First-principles data

Formula, Symmetry, Functional, Result
GeSi2, #44, DFT (r2SCAN), cell volume V (Z = 4) 250.6 Å³
Nd11Ni4In9, Cmmm, DFT (r2SCAN), unit cell volume (48 atoms) 1235 Å³
HfSi3C2Ge2, #156, vdW-DF-cx, volume of the conventional unit cell (16 atoms) 243.1 Å³; volume per atom 15.19 Å³
LuMoO4, #15, r²SCAN+rVV10, unit cell volume (24 atoms) 280.1 Å³
B6N5Sb, #189, rev-vdW-DF2, unit-cell volume 129.7 Å³; number of atoms in the cell 12
tetragonal thallium indium ditelluride, #140, r²SCAN+rVV10, unit cell volume (Z = 4) 524.6 Å³
Ce5CmN6, C2/m, DFT (r2SCAN), unit cell volume (24 atoms) 391.2 Å³; volume per atom 16.30 Å³
BaIn2, #227, DFT-PBEsol, conventional cell volume 714.0 Å³; number of atoms in the cell 24; volume per atom 29.75 Å³